First-principles data

## monoclinic K3CeSc2S6 (No. 12)
HSE06 results
calculated Eg^dir: 2.72 eV